{"compound": "alpha-TiAu", "method": "PBEsol + spin-orbit coupling", "phonon energy at 50% accumulation of the 77 K electrical resistivity [meV]": 10}
{"compound": "HoAgPb", "space_group": "P63mc, #186", "method": "r2SCAN meta-GGA", "phonon energy at 50% accumulation of the 77 K electrical resistivity [meV]": 7.8}